Simulation summary

r2SCAN+rVV10 predicts that monoclinic rubidium indium sulfide (Rb3InS3) in C2/m, no. 12 (300 K) has a lattice thermal conductivity (κl) along [100] of 0.81 W/(m K), a phonon thermal conductivity along b of 0.56 W/(m K) and a lattice thermal conductivity along the c axis of 0.71 W/(m K).
TASK predicts that orthorhombic cesium lithium zirconium selenide (Cs2Li2ZrSe4) in C222, no. 21 has a hole effective mass (harmonic mean over directions) of 1.262 m_e.
r²SCAN predicts that monoclinic La-Rh-Sn compound La2Rh2Sn3 in C2/m, no. 12 has an avg. Im ε_inter for λ from 800 to 2500 nm of 34.
r²SCAN gives spinel CoRh2S4 an average linear thermal expansion coefficient at 1000 K of 6.6 10⁻⁶/K and an average linear thermal expansion coefficient at 1300 K of 6.7 10⁻⁶/K.